DFT results

Calculations on the (010) surface of scandium aluminum germanide (ScAlGe) in Cmcm (terminated by a half layer of Al, with Ge beneath) with r²SCAN yield a surface energy σ of 1.31 J/m^2.

With PET-OMat-S (machine-learned potential), we obtain for aluminum tantalum carbide (Al2TaC3) in P-3m1 a frequency of the lowest Γ-point optical mode (negative values denote imaginary frequencies) of 55.06 cm^-1.

Calculations on CePt4B in P6/mmm with r²SCAN yield a saturation magnetisation μ_0M_s of 0.11 T.

With r²SCAN, we obtain for BaPd3Rh4O12 in Im-3 an imaginary part of the interband dielectric function at 0.5 eV of 28, an imaginary part of the interband dielectric function at 0.75 eV of 10, an imaginary part of the interband dielectric function at 1 eV of 5.2, an imaginary part of the interband dielectric function at 1.25 eV of 2.6, an imaginary part of the interband dielectric function at 1.5 eV of 5.3 and an imaginary part of the interband dielectric function at 2 eV of 6.4.

Calculations on Ca3Ac2PuN6 in C2/m with HSE yield a theoretical band gap of 1.73 eV.

Calculations on AgZnGaTe3 in Cm with r²SCAN+rVV10 yield an E_above_hull of 17 meV atom⁻¹, a cohesive energy of 2.93 eV/atom, a ρ_calc of 5.87 g cm⁻³ and an E_form (SOC) of -0.354 eV/atom.

With r²SCAN, we obtain for tungsten molybdenum carbide (WMoC2) in Pmm2 an EFG tensor eigenvalue Vzz for W of -18.3 ×10²¹ V/m², a (Vxx − Vyy)/Vzz at the W site of 0.14, an EFG tensor eigenvalue Vzz for Mo of -6.02 ×10²¹ V/m², a (Vxx − Vyy)/Vzz at the Mo site of 0.12, an absolute value of eQV_zz/h at the molybdenum nucleus of 3.20 MHz and a highest-frequency Mo NQR line of 0.958 MHz.

With r²SCAN with hybrid band edges, we obtain for amorphous Al0.7Ta0.3O1.54N0.17 on 4H-SiC (remark: a learned potential made the glass) a hole tunneling barrier of 2.303 eV.

Calculations on C24H20FeN10O2 in P-1 with HSE yield a theoretical direct band gap of 1.91 eV.

With r²SCAN+U shifted to the HSE06 gap, we obtain for Li2Al2CrSbO8 in Cm a long-wavelength refractive index of 1.84, an electronic dielectric constant of 3.39, a real refractive index (589 nm) of 1.87, a long-wavelength refractive-index anisotropy of 0.021, a Δn(589 nm) of 0.023 and an Abbe number Vd of 45.

With GGA-PBEsol, we obtain for the Ta-Al compound Ta5Al in Cmmm ([010] axis strained uniaxially by +0.75%) a mean atomic volume of 17.4 Å3/atom.

Calculations on Y2RhSi2 in C2/m with r²SCAN yield a shear modulus μ of 71.9 GPa, an E-modulus of 177 GPa, a Poisson ratio (ν) of 0.23, a ρ_calc of 5.70 g cm⁻³, a B of 109 GPa and an elastic anisotropy (universal index) of 0.16.

Calculations on FrTi3F9 in C2/m with r²SCAN+U yield a maximum ρλ over the transport axes of 948 ×10⁻¹⁶ Ω m² and a transport spin polarization of 100 %.

Calculations on lanthanum beryllium silicide (LaBeSi2) in C2/m with r²SCAN yield a mean atomic volume of 19.2 Å3/atom.

Calculations on strontium gold telluride (Sr2AuTe) in Cmcm with r²SCAN+rVV10 yield a compression modulus of 36 GPa.

With r²SCAN, we obtain for VW7 in R-3m an EFG tensor eigenvalue Vzz for V of 0.50 ×10²¹ V/m², a (Vxx − Vyy)/Vzz at the V site of 0.00, an absolute value of eQV_zz/h at the vanadium nucleus of 0.630 MHz and a highest-frequency V NQR line of 0.135 MHz.